Computed values

GGA-PBEsol gives rutile ZnF$_2$ (P4$_2$/mnm) ((001) biaxial strain, ε = +1%) a strain normal to the (001) plane of -0.923 %.